Simulation summary

* C16H12NiO12 [P-1], (102) surface, ending in H over half a plane of H, O, O and CO2, from the bulk band edges: r2SCAN+rVV10 surface electron affinity χ 4.0 eV
* GaPd4Mg3 [I4/mmm]: r2SCAN magnitude of e²qQ/h at the Ga site 1.16 MHz, highest pure quadrupole resonance frequency of gallium 0.581 MHz
* Ga2MgGeN4 [I-42m]: GW (G₀W₀@HSE06) theoretical band-gap energy 4.1 eV
* Ba2Ni2Zn [R-3m]: r2SCAN (remark: the magnetic order is undecided) total magnetic moment per atom 0.2 Bohr magnetons per atom